First-principles data

[r2SCAN meta-GGA] YNi2As2 [P4/nmm]: nearest neighbours (Ni–As) = 2.32 Å, nearest neighbours (Y–Ni) = 3.09 Å
[r2SCAN meta-GGA] tetragonal YCuS2 [P-42_1m]: nearest neighbours (Cu–S) = 2.44 Å, nearest neighbours (Y–S) = 2.66 Å
[r2SCAN meta-GGA] orthorhombic PuCoAl [Amm2]: nearest neighbours (Co–Al) = 2.50 Å, nearest neighbours (Pu–Co) = 2.74 Å
[r2SCAN meta-GGA] Na2Ti(PO4)2 [P-3]: nearest neighbours (P–O) = 1.50 Å, nearest neighbours (Ti–O) = 1.95 Å, nearest neighbours (Na–O) = 2.22 Å
[r2SCAN meta-GGA] tetragonal YMg2In [P4/mmm]: nearest neighbours (Mg–Mg) = 3.19 Å, nearest neighbours (Y–In) = 3.19 Å
[r2SCAN+U] delafossite AgCrO2: nearest neighbours (Cr–O) = 1.99 Å, nearest neighbours (Ag–O) = 2.10 Å
[r2SCAN meta-GGA] monoclinic Y(SeO4)F [C2/m]: nearest neighbours (Se–O) = 1.62 Å, nearest neighbours (Y–F) = 2.19 Å
[r2SCAN meta-GGA] La7Rh17P12 [C2/m]: nearest neighbours (Rh–P) = 2.24 Å, nearest neighbours (La–P) = 2.99 Å
[r2SCAN meta-GGA] monoclinic MgSc3Zr2N6 [C2/m]: nearest neighbours (Zr–N) = 2.17 Å, nearest neighbours (Sc–N) = 2.22 Å, nearest neighbours (Mg–N) = 2.26 Å
[r2SCAN meta-GGA] orthorhombic Co2CrS4 [Imma]: nearest neighbours (Co–S) = 2.25 Å, nearest neighbours (Cr–S) = 2.37 Å
[r2SCAN meta-GGA] monoclinic Ba2DyNpO6 [C2/m]: nearest neighbours (Np–O) = 2.14 Å, nearest neighbours (Dy–O) = 2.25 Å, nearest neighbours (Ba–O) = 2.71 Å
[r2SCAN+rVV10] C20H16F2Ge [Cc]: nearest neighbours (C–H) = 1.08 Å, nearest neighbours (C–C) = 1.33 Å, nearest neighbours (C–F) = 1.34 Å, nearest neighbours (Ge–C) = 1.93 Å
[r2SCAN meta-GGA] LaZnGeO [P4/nmm]: nearest neighbours (La–O) = 2.38 Å, nearest neighbours (Zn–Ge) = 2.54 Å
[r2SCAN meta-GGA] orthorhombic HfZr3Ge2 [Fmm2]: nearest neighbours (Ge–Ge) = 2.69 Å, nearest neighbours (Hf–Ge) = 2.84 Å, nearest neighbours (Zr–Ge) = 2.84 Å
[r2SCAN meta-GGA] orthorhombic Sc6SnS4 [Cmcm]: nearest neighbours (Sc–S) = 2.50 Å, nearest neighbours (Sc–Sn) = 2.92 Å
[r2SCAN+rVV10] triclinic InAlSe2 [P-1]: nearest neighbours (Al–Se) = 2.39 Å, nearest neighbours (In–Se) = 3.03 Å
[r2SCAN meta-GGA] tetragonal RuRhAl2 [P4/mmm]: nearest neighbours (Ru–Al) = 2.56 Å, nearest neighbours (Rh–Al) = 2.60 Å
[r2SCAN+rVV10] monoclinic C6H6BrClKNO3S [P2_1/c]: nearest neighbours (O–H) = 0.98 Å, nearest neighbours (C–H) = 1.08 Å, nearest neighbours (C–C) = 1.39 Å, nearest neighbours (O–S) = 1.46 Å, nearest neighbours (N–S) = 1.59 Å, nearest neighbours (C–Cl) = 1.74 Å
[r2SCAN meta-GGA] orthorhombic Th3Ni4Si4 [Immm]: nearest neighbours (Ni–Si) = 2.30 Å, nearest neighbours (Th–Ni) = 3.02 Å
[r2SCAN+rVV10] triclinic C18H20Cl6N2O2Pt [P-1]: nearest neighbours (H–O) = 0.97 Å, nearest neighbours (N–H) = 1.05 Å, nearest neighbours (H–C) = 1.08 Å, nearest neighbours (N–C) = 1.32 Å, nearest neighbours (C–C) = 1.37 Å, nearest neighbours (Pt–Cl) = 2.33 Å
[r2SCAN+U] monoclinic Pm5Co2O12 [C2/m]: nearest neighbours (Co–O) = 1.84 Å, nearest neighbours (Pm–O) = 2.34 Å
[r2SCAN+U] monoclinic NaVO2 [C2/m]: nearest neighbours (V–O) = 2.02 Å, nearest neighbours (Na–O) = 2.35 Å
[r2SCAN meta-GGA] orthorhombic Ba4PbSbO8 [Cmmm]: nearest neighbours (Sb–O) = 1.99 Å, nearest neighbours (Pb–O) = 2.27 Å, nearest neighbours (Ba–O) = 2.49 Å
[r2SCAN meta-GGA] hexagonal Hf2TaMn3 [P6_3/mmc]: nearest neighbours (Mn–Mn) = 2.51 Å, nearest neighbours (Ta–Mn) = 2.66 Å, nearest neighbours (Hf–Mn) = 3.03 Å